{"compound": "CeTb3N4", "space_group": "P2/c", "method": "DFT-r2SCAN", "enthalpy of formation [eV per atom]": -1.88}
{"compound": "CeMn₄Al₈", "space_group": "I4/mmm", "method": "DFT-r2SCAN", "enthalpy of formation [eV per atom]": -0.35}
{"compound": "NbNi₂", "space_group": "Immm", "method": "DFT-r2SCAN", "enthalpy of formation [eV per atom]": -0.22}
{"compound": "SrY₄Ag₅", "space_group": "P4/mmm", "method": "DFT-r2SCAN", "enthalpy of formation [eV per atom]": -0.30}